First-principles data

HSEsol predicts that MgCo (P4/mmm) has a density of electronic states g(E) within roughly 0.2 eV on either side of the Fermi level of 0.448 states/eV per atom, a spin polarisation near the Fermi level of -36.85 % and a maximum local spin moment of 1.743 μ_B.
r2SCAN+rVV10 predicts that Rb2KVS4 (Pmmn) has a 4p-projected electron count per Rb site in the occupied bands of 6.0, a VBM-referenced center of mass of the occupied Rb 4p partial DOS of -10.21 eV, a 3p-projected electron count per K site in the occupied bands of 6.0, a VBM-referenced center of mass of the occupied K 3p partial DOS of -13.92 eV, a 3d-projected electron count per V site in the occupied bands of 3.7 and a VBM-referenced center of mass of the occupied V 3d partial DOS of -2.41 eV.
r²SCAN gives the Mössbauer hyperfine parameters of 121Sb in YNiSb (P63mc) a Sb isomer shift δ (vs. InSb) of 2.30 mm/s, a Sb quadrupole interaction eQV_zz of -3.64 mm/s, a V_zz at the Sb nucleus of 8.30 ×10²¹ V/m² and an asymmetry parameter η of the Sb EFG tensor of 0.00.
r2SCAN+U gives BaV3(BO3)4 (P1) a V_zz at the Ba nucleus of -8.64 ×10²¹ V/m², an asymmetry parameter η of the Ba EFG tensor of 0.55, a modulus of the barium nuclear quadrupole coupling e²Qq/h of 49.3 MHz and a maximum barium nuclear quadrupole resonance (NQR) frequency of 25.9 MHz.
HSE06 gives TlMn3Br8 (R-3m) a calculated bandgap energy of 0.00 eV.
r²SCAN predicts that Hf2VFe5B2 (P4/mbm) has an average net Bader charge per Hf atom of 1.57 e, an average net Bader charge per V atom of 0.92 e, an average net Bader charge per Fe atom of -0.50 e and an average net Bader charge per B atom of -0.79 e.
r2SCAN+U predicts that LiPu4O12 (P-1) has a calculated minimum direct energy gap of 1.35 eV and a bandgap calculated with spin–orbit coupling (SOC) of 0.94 eV.
HSE06 predicts that Cl on S's site in KTbS2 (R-3m) (remark: 4f levels left out) has a charge-state transition level (+/0) referenced to the VBM of 3.13 eV and a charge-state transition level (+/0) under the CBM of 0.06 eV.
r²SCAN gives Ni3CdN (Pm-3m) a superconducting gap Δ of 0.84 meV, a superconducting gap spread of 120 %, a London penetration depth λ_L of 74 nm, a superconducting coherence length of 47 nm, a renormalized Sommerfeld coefficient γ_0(1 + λ_ep) of 9.9 mJ/(K² mol of formula units) and a total density of states at E_F (spin up + spin down) of 0.48 per eV per atom.
r²SCAN gives HfSnF6 (Fm-3m) a Raman shift Δν̃ of the most intense peak of 618 cm-1, a % of total integrated Raman intensity in the dominant peak of 60, a Raman scattering efficiency of the most intense mode of 38 ×10⁻⁹ per cm per sr, a Raman efficiency (total) of 62 ×10⁻⁹ per cm per sr and an average electronic permittivity ε_el of 2.26.
rVV10 predicts that Sb2SSe2 (C2/m) has a bulk modulus K of 28 GPa.
r²SCAN gives Ge substituting for Zr complexed with Ge substituting for Zr (GeZr–GeZr) in monoclinic ZrO2 a charge-state transition level (+/0) referenced to the VBM of 0.18 eV, a charge-state transition level (0/2-) referenced to the VBM of 3.00 eV and a charge-state transition level (2-/4-) referenced to the VBM of 3.45 eV.